Calculated properties

Calculations on CaMgS₂ (space group R3̄m) with r2SCAN+rVV10 yield a cell volume (hexagonal axes) of 239.9 Å³ and a number of formula units Z of 3.